With PBE, we obtain for Al2 Pt1 Ti1 (Fm-3m, cubic) a unit cell volume of 243.0 Å³, a number of formula units Z of 4 and a volume per atom of 15.19 Å³.

With revPBE+D3, we obtain for Cs1 Se3 Y1 Zn1 (Cmcm, orthorhombic) a unit cell volume of 702.7 Å³ and a number of atoms in the cell of 24.

Calculations on Ag1 Mg2 Sc2 (I4/mmm, tetragonal) with revTPSS yield a unit cell volume (Z = 2) of 217.2 Å³.

With r2SCAN, we obtain for zinc-blende SiGe a unit cell volume of 170.6 Å³ and a number of formula units Z of 4.